Q: What does SCAN+rVV10 give for the (100) facet of BeCu2Br4 (I-42m) (11.2-Å-thick slab)?
A: The surface ionization potential is 5.81 eV.

Q: What does r²SCAN+rVV10 give for the (111) facet of C4H14MnN8O6 (P-1) (outermost layer H (out of CH3N), subsurface O, a half layer of H, a half layer of H, a half layer of H, O, N, CH2N (out of CH3N) and CH, from the bulk band edges)?
A: The surface ionization potential is 3.88 eV.

Task: estimate the r2SCAN result for the (100) facet of ThB4O8 (Pnma).
Answer: surface ionization potential 6.37 eV

Q: What does r2SCAN give for the (0001) facet of K2SrNb6Cl18 (R-3) (outermost layer a half layer of Sr, subsurface KCl3, from the bulk band edges)?
A: The surface ionization potential is 5.10 eV.

Q: What does HSE06 give for the (100) facet of SiSeS (C2/m) (outermost layer Se, subsurface S, from the bulk band edges)?
A: The surface ionization potential is 6.45 eV.

Q: What does r2SCAN give for the (100) facet of SrAl4O7 (Pmn21) (outermost layer SrO, subsurface Al, from the bulk band edges)?
A: The surface ionization potential is 6.59 eV.

Task: estimate the r2SCAN result for the (100) facet of R-Nb2O5 (outermost layer O, subsurface NbO, from the bulk band edges).
Answer: surface ionization potential 7.21 eV
As measured, Nb2O5 (phase not stated) has a surface ionisation energy of 7.79 eV.

Q: What does HSE06 give for the (010) facet of K2S2O8 (P-1) (outermost layer O, subsurface K, from the bulk band edges)?
A: The surface ionization potential is 8.33 eV.

Task: estimate the HSE06 result for the (001) facet of RbZnI3 (C2/m) (5.8-Å-thick slab).
Answer: surface ionization potential 6.74 eV

Q: What does HSE06 give for the (001) facet of C16H26Cu2N4O12 (P-1) (outermost layer H, subsurface H, H, C, O, HO (out of H2O) and C2H, from the bulk band edges)?
A: The surface ionization potential is 7.04 eV.

Q: What does r2SCAN give for the (100) facet of Cu3(AsO4)2 (P-1) (outermost layer a half layer of Cu, subsurface O, O, Cu, O and As, from the bulk band edges)?
A: The surface ionization potential is 6.96 eV.

Q: What does r2SCAN give for the (110) surface of type-I clathrate Si (Pm-3n) (ending in half a plane of Si over Si and 2 Si, from the bulk band edges)?
A: The surface ionization potential is 5.66 eV.
When Si (Fd-3m) is measured, the surface ionisation energy is 5.3 eV (single crystal, (110) face, clean reconstructed surface).

Task: estimate the r2SCAN result for the (10-10) surface of cinnabar-type HgSe (P3221).
Answer: surface ionization potential 5.77 eV
Measurements on HgSe (F-43m) find a surface ionisation energy of 5.8 eV (photoelectric threshold).

Task: estimate the HSE06 result for the (100) surface of Rb2CuBr3 (Pnma) (ending in Rb over Br and Br, from the bulk band edges).
Answer: surface ionization potential 4.67 eV

Task: estimate the HSEsol result for the (100) facet of Y2NBi (P4/nmm) (4.5-Å-thick slab).
Answer: surface ionization potential 3.89 eV

Task: estimate the HSE06 result for the (001) surface of Zn2O(SO4) (C2/m) (ending in O over S, from the bulk band edges).
Answer: surface ionization potential 9.55 eV